Calculated properties

Calculations on Hf3ZrCo2 (Fmm2) with r²SCAN yield a max. atomic-sphere spin moment m_s of 0.77 Bohr magnetons and a relative energy of the lowest-lying non-altermagnetic spin structure (lowest altermagnet taken as zero) of -23 meV per magnetic atom.

With r²SCAN, we obtain for CoIn2Ni9 (P4/mmm) a net magnetic moment μ of 0.53 μB/atom.